Computed values

| compound | symmetry | functional | absorption of a small sphere in water (400 to 700 nm) [μm²/μm³] | absorption of a small sphere in water (700 to 1350 nm) [μm²/μm³] |
|---|---|---|---|---|
| tetragonal PbYb | No. 123 | DFT (r2SCAN) | 22 | 4.4 |
| tetragonal Ga2ZnIr3 | No. 123 | DFT (r2SCAN) | 16 | 8.1 |
| hexagonal SnRhTb | No. 189 | DFT (r2SCAN) | 12 | 5.9 |
| hexagonal AlGaZr | No. 187 | DFT (r2SCAN) | 11 | 5.5 |